According to r2SCAN+rVV10, monoclinic TiSnS3 in P21/m has a volume of the conventional unit cell of 227.2 Å³ and a number of formula units Z of 2.
According to r2SCAN+U, LiCrF4 in C2 has a volume of the conventional unit cell (24 atoms) of 252.2 Å³ and a volume per atom of 10.51 Å³.
According to PET-OMat-S (machine-learned potential), tetragonal Sb2AlP3 in I-4m2 has a volume of the conventional unit cell of 311.8 Å³, a number of formula units Z of 2 and a volume per atom of 25.98 Å³.
According to HSE06, tetragonal Cd4ZnTe5 in I-4 has a volume of the conventional unit cell of 679.2 Å³ and a number of formula units Z of 2.
According to PBEsol, LaLuAl2O6 in I-42m has a volume of the conventional unit cell of 206.5 Å³, a number of atoms in the cell of 20 and a volume per atom of 10.33 Å³.
At the LDA level, rhombohedral YAlN2 in R-3m shows a volume of the conventional unit cell (hexagonal axes, Z = 3) of 133.2 Å³.
According to optB86b-vdW, Ba16CuZn3Ga4N16 in Pmmm has a volume of the conventional unit cell of 881.6 Å³ and a number of atoms in the cell of 40.
At the r2SCAN level, monoclinic W4CoB4 in C2/m shows a volume of the conventional unit cell of 184.1 Å³, a number of formula units Z of 2 and a volume per atom of 10.23 Å³.
According to PBEsol, orthorhombic HfGe3O8 in Cmmm has a volume of the conventional unit cell (Z = 2) of 245.3 Å³.
According to PBE, Y2MgZn2 in Cmmm has a volume of the conventional unit cell of 234.2 Å³ and a number of atoms in the cell of 10.
According to PBEsol, CaTi2Ga4 in I4/mmm has a volume of the conventional unit cell (14 atoms) of 241.7 Å³ and a volume per atom of 17.27 Å³.
According to HSE06, triclinic Ga2GeO5 in P-1 has a volume of the conventional unit cell of 338.9 Å³, a number of formula units Z of 4 and a volume per atom of 10.59 Å³.